LuPdP [Pnma], (210) face by r2SCAN+rVV10 -> surface ionization potential 3.8 eV
Ba<sub>2</sub>Zn<sub>3</sub>As<sub>2</sub>O<sub>2</sub> [I4/mmm], (105) face, top layer half a layer of O, then Zn, from the bulk band edges by HSE06 -> surface ionization potential 3.8 eV
ZrS2, sheet by rev-vdW-DF2 -> ionization potential 6.8 eV
cinnabar-type HgSe, (10-10) face, top layer Se, then Hg, from the bulk band edges by HSE06 -> surface ionization potential 5.9 eV; vs measured: HgSe (F-43m): surface ionisation energy = 5.8 eV (photoelectric threshold)